First-principles data

At the r2SCAN, against HSE06's band edges level, a manganese dopant on an yttrium site in Al3 N4 Y1 [Cm] shows a donor ionization energy ΔED from the conduction band edge of 1.93 eV, an acceptor ionization energy of 2.44 eV and a deepest defect energy level (above the VBM or below the CBM, whichever is closer) of 1.78 eV.
According to HSE06 hybrid DFT, IrSrCsCl6 [P312, no. 149] has a calculated band gap Eg of 3.83 eV.
At the r2SCAN meta-GGA level, Ga6Zr10N [P-31m, no. 162] shows a relative increase in electrical resistivity with temperature at room temperature of 0.36 % per K, a 77 K resistivity of 31 μΩ-cm, a ρ_wire (8 nm, 300 K, best of three axes) of 110 μΩ-cm, a current-weighted MFP at room temperature of 1.4 nm, a Drude relaxation time at room temperature of 4.6 fs and a κel at room temperature from the Wiedemann–Franz relation of 4.2 W/mK.
At the r2SCAN with HSE06 band edges level, cadmium on Cd2SeTe(001) (remark: this method failed a lab check: a barrier's change between two contacts on one III–V crystal; this method failed a lab check: a barrier's change between two nitrides or other such compounds on Si or Ge) shows an EF − Ev at the interface of 1.23 eV.